## In8AsP7 [F-43m]
r2SCAN+rVV10 results
volume of the conventional unit cell: 1651 Å³
number of formula units Z: 4
volume per atom: 25.80 Å³

## fcc Au
DFT (r2SCAN) results
volume of the conventional unit cell: 70.26 Å³
number of atoms in the cell: 4

## CoOsZrHf [F-43m]
DFT (PBEsol) results
volume of the conventional unit cell: 261.5 Å³
number of atoms in the cell: 16

## Al3Cu7 [Cm]
DFT (PBEsol) results
volume of the conventional unit cell (20 atoms): 247.4 Å³

## InKCl3 [R3]
DFT (PBEsol) results
volume of the conventional unit cell (hexagonal axes): 924.6 Å³
number of formula units Z: 6

## Sc2CaO4 [Cmcm]
DFT (r2SCAN) results
volume of the conventional unit cell (28 atoms): 331.5 Å³

## Zn3SeTe2 [P6_3mc]
SevenNet-l3i5 (machine-learned potential) results
volume of the conventional unit cell: 332.4 Å³
number of formula units Z: 2

## RuCrBr6 [C2/m]
r2SCAN+rVV10 results
volume of the conventional unit cell: 418.9 Å³
number of atoms in the cell: 16